First-principles data

AlAgTeSe [No. 24] by r2SCAN+rVV10 -> elastic stiffness C44 20.5 GPa, elastic stiffness C55 19.2 GPa, elastic stiffness C66 24.1 GPa
Ag$_{2}$SbTe$_{2}$ [No. 2] by r2SCAN+rVV10 -> elastic stiffness C24 -8.8 GPa, elastic stiffness C25 -1.6 GPa, elastic stiffness C26 0.5 GPa, elastic stiffness C34 2.4 GPa, elastic stiffness C35 -0.1 GPa, elastic stiffness C36 2.4 GPa
Sr5Mg4In4 [I4/m] by DFT-r2SCAN -> elastic stiffness C16 7.0 GPa
H-NdBO$_{3}$ by DFT-r2SCAN -> elastic stiffness C44 34.8 GPa, elastic stiffness C55 57.9 GPa, elastic stiffness C66 36.2 GPa, elastic stiffness C14 -2.6 GPa, elastic stiffness C15 -43.0 GPa, elastic stiffness C16 -46.2 GPa
weberite-type TaSm$_{3}$O$_{7}$ [No. 63] by DFT-r2SCAN -> elastic stiffness C11 251 GPa, elastic stiffness C12 104 GPa, elastic stiffness C13 108 GPa, elastic stiffness C22 291 GPa, elastic stiffness C23 122 GPa, elastic stiffness C33 323 GPa
Ir$_{2}$Fe$_{3}$ [No. 12] by DFT-r2SCAN -> elastic stiffness C44 152 GPa, elastic stiffness C55 88.8 GPa, elastic stiffness C66 156 GPa, elastic stiffness C15 56.2 GPa, elastic stiffness C25 -18.4 GPa, elastic stiffness C35 -27.7 GPa
Al$_{2}$CoMn [No. 139] by DFT-r2SCAN -> elastic stiffness C11 272 GPa, elastic stiffness C12 51.3 GPa, elastic stiffness C13 118 GPa, elastic stiffness C33 157 GPa, elastic stiffness C44 140 GPa, elastic stiffness C66 80.0 GPa
MoIn$_{2}$SbO$_{8}$ [No. 65] by r2SCAN+U -> elastic stiffness C11 451 GPa, elastic stiffness C12 39.5 GPa, elastic stiffness C13 158 GPa, elastic stiffness C22 307 GPa, elastic stiffness C23 131 GPa, elastic stiffness C33 419 GPa
CaV(BO3)2 [P-1] by r2SCAN+U -> elastic stiffness C24 -14.0 GPa, elastic stiffness C25 -20.6 GPa, elastic stiffness C26 -1.3 GPa, elastic stiffness C34 0.8 GPa, elastic stiffness C35 -0.4 GPa, elastic stiffness C36 -2.4 GPa
two-layer pseudowollastonite (CaSiO$_{3}$) by DFT-r2SCAN -> elastic stiffness C46 -0.9 GPa
Sn$_{2}$Cu$_{5}$S$_{7}$ [No. 5] by DFT-r2SCAN -> elastic stiffness C11 118 GPa, elastic stiffness C12 65.7 GPa, elastic stiffness C13 51.6 GPa, elastic stiffness C22 101 GPa, elastic stiffness C23 68.0 GPa, elastic stiffness C33 114 GPa
Tl$_{3}$Sm [No. 221] by DFT-r2SCAN -> elastic stiffness C11 76.1 GPa, elastic stiffness C12 43.8 GPa, elastic stiffness C44 23.1 GPa